Computed values

[r2SCAN+rVV10] Rb2Ac2PaS6 [C2/m]: Vzz at the Rb nucleus = -3.62 ×10²¹ V/m², rubidium electric field gradient (EFG) asymmetry parameter = 0.16, absolute value of eQV_zz/h at the rubidium nucleus = 11.7 MHz, highest ν_NQR(Rb) = 5.86 MHz, Vzz at the Ac nucleus = 20.1 ×10²¹ V/m², actinium electric field gradient (EFG) asymmetry parameter = 0.07
[r²SCAN] Au4Ga4Sn3 [Immm]: Vzz at the Ga nucleus = -2.55 ×10²¹ V/m², gallium electric field gradient (EFG) asymmetry parameter = 0.15, absolute value of eQV_zz/h at the gallium nucleus = 10.5 MHz, highest ν_NQR(Ga) = 5.29 MHz
[r²SCAN] Cu2PtSc [I4/mmm]: Vzz at the Sc nucleus = 2.21 ×10²¹ V/m², scandium electric field gradient (EFG) asymmetry parameter = 0.00, absolute value of eQV_zz/h at the scandium nucleus = 11.8 MHz, highest ν_NQR(Sc) = 2.52 MHz, Vzz at the Cu nucleus = -1.34 ×10²¹ V/m², copper electric field gradient (EFG) asymmetry parameter = 0.00
[r²SCAN] CaLaLiS3 [Pnma]: Vzz at the Li nucleus = 0.034 ×10²¹ V/m², lithium electric field gradient (EFG) asymmetry parameter = 0.85, absolute value of eQV_zz/h at the lithium nucleus = 0.033 MHz, highest ν_NQR(Li) = 0.018 MHz, Vzz at the Ca nucleus = 1.26 ×10²¹ V/m², calcium electric field gradient (EFG) asymmetry parameter = 0.56
[r²SCAN] CaF9Mg2Rb3 [P-3m1]: Vzz at the Ca nucleus = -0.68 ×10²¹ V/m², calcium electric field gradient (EFG) asymmetry parameter = 0.00, absolute value of eQV_zz/h at the calcium nucleus = 0.673 MHz, highest ν_NQR(Ca) = 0.144 MHz, Vzz at the Mg nucleus = 0.081 ×10²¹ V/m², magnesium electric field gradient (EFG) asymmetry parameter = 0.00
[r²SCAN] F8Hg2KPd [P-1]: Vzz at the K nucleus = 1.92 ×10²¹ V/m², potassium electric field gradient (EFG) asymmetry parameter = 0.39, absolute value of eQV_zz/h at the potassium nucleus = 2.80 MHz, highest ν_NQR(K) = 1.43 MHz
[r²SCAN] AgAlF6Sr [P-31c]: Vzz at the Ag nucleus = 5.62 ×10²¹ V/m², silver electric field gradient (EFG) asymmetry parameter = 0.00, Vzz at the Sr nucleus = 3.02 ×10²¹ V/m², strontium electric field gradient (EFG) asymmetry parameter = 0.00, absolute value of eQV_zz/h at the strontium nucleus = 22.3 MHz, highest ν_NQR(Sr) = 3.71 MHz
[r²SCAN] CGeSiY4 [Cmcm]: Vzz at the C nucleus = 1.29 ×10²¹ V/m², carbon electric field gradient (EFG) asymmetry parameter = 0.00